compound & space group & system & theory & remark & result \\
\hline
Y2Ag2SeS3 & Cm & - & MVS & - & reciprocal of the direction-averaged inverse hole effective mass 0.491 m0 \\
PdS2O6F2 & P-3 & - & r2SCAN+rVV10 & - & net magnetic moment μ 0.18 μ_B/atom \\
Al(110) [Fm-3m] grown on BaZnO2(01-12) [P3121] & - & - & r2SCAN+rVV10 & this method failed a lab check: work of separation & work of separation 1.76 J/m2 \\
LaZnGeBr & R-3m & - & r2SCAN+rVV10 & - & principal EFG component Vzz at the Br site -1.32 ×10²¹ V/m²; asymmetry parameter η of the Br EFG tensor 0.00; absolute value of eQV_zz/h at the bromine nucleus 9.87 MHz; highest pure quadrupole resonance frequency of bromine 4.94 MHz \\
orthorhombic CaCe3Se2S2 & Pmm2, No. 25 & 2 + 2 superlattice & GGA-PBEsol & - & ρ 5.992 g/cm^3; average nearest-neighbor distance 2.811 Å; length of lattice vector a 4.045 Å; unit cell dimension b 8.148 Å; c 11.48 Å; mean interatomic distance between selenium and its 6 nearest neighbouring atoms 2.894 Å \\
tetragonal MgFe2Rh4Al & P4/mmm, No. 123 & - & r²SCAN & - & single-crystal elastic constant C11 348 GPa; single-crystal elastic constant C12 109 GPa; single-crystal elastic constant C13 132 GPa; single-crystal elastic constant C33 315 GPa; single-crystal elastic constant C44 120 GPa; single-crystal elastic constant C66 94.5 GPa \\
rhombohedral RbCeSeS & R3m, No. 160 & - & r2SCAN+rVV10 & - & energy above the convex hull 4 meV/atom; E_coh 4.81 eV per atom; ρ 4.48 g/cm^3 \\
Ti3C & P6322 & - & r²SCAN & - & volume 14.5 Å³ per atom \\